Experimental results

[lab-measured] UPt3 (hexagonal MgCd3-type): Sommerfeld coefficient = 420 mJ/(mol K²)
[lab-measured] CeIrSi3 (I4mm, BaNiSn3 type): Sommerfeld coefficient = 120 mJ/(mol K²)
[lab-measured] CeRu2Si2 (tetragonal): Sommerfeld coefficient = 350 mJ/(mol K²)
[lab-measured] CeIrSi3 (ambient pressure): Sommerfeld coefficient = 120 mJ/(mol K²)
[lab-measured] PuCoGa5 (P4/mmm, HoCoGa5 type): Sommerfeld coefficient = 80 mJ/(mol K²)
[lab-measured] MgCNi3 (Pm-3m, cubic anti-perovskite): Sommerfeld coefficient = 30 mJ/(mol K²)
[lab-measured] Na: Sommerfeld coefficient = 1.5 mJ/(mol K²)
[lab-measured] PrFe4As12 (Im-3, filled skutterudite): Sommerfeld coefficient = 340 mJ/(mol K²)
[lab-measured] Sc: Sommerfeld coefficient = 10 mJ/(mol K²)
[lab-measured] Cu: Sommerfeld coefficient = 0.69 mJ/(mol K²)
[lab-measured] Nb0.91Ti0.09: Sommerfeld coefficient = 8.5 mJ/(mol K²)
[lab-measured] Au0.986V0.014: Sommerfeld coefficient = 1.3 mJ/(mol K²)
[lab-measured] LaPd2As2 (I4/mmm, ThCr2Si2 type, collapsed tetragonal): Sommerfeld coefficient = 5.5 mJ/(mol K²)
[lab-measured] Al (cubic): Sommerfeld coefficient = 1.4 mJ/(mol K²)
[lab-measured] Ti (normal state): Sommerfeld coefficient = 3.3 mJ/(mol K²)
[lab-measured] UPd2Al3 (paramagnetic state): Sommerfeld coefficient = 210 mJ/(mol K²)
[lab-measured] UAlNi (P-62m, Fe2P type): Sommerfeld coefficient = 160 mJ/(mol K²)
[lab-measured] Au (Fm-3m, fcc): Sommerfeld coefficient = 0.75 mJ/(mol K²)
[lab-measured] UPtSn (F-43m, MgAgAs type, low-temperature C/T, lowest T or extrapolated to 0 K): Sommerfeld coefficient = 11 mJ/(mol K²)
[lab-measured] Nb0.6Mo0.4 (Im-3m, bcc): Sommerfeld coefficient = 2.9 mJ/(mol K²)
[lab-measured] K: Sommerfeld coefficient = 2.1 mJ/(mol K²)
[lab-measured] Sn (white): Sommerfeld coefficient = 1.8 mJ/(mol K²)
[lab-measured] SrFe4Sb12 (Im-3, filled skutterudite, C/T extrapolated to 0 K): Sommerfeld coefficient = 87 mJ/(mol K²)
[lab-measured] LuN: Sommerfeld coefficient = 0.6 mJ/(mol K²)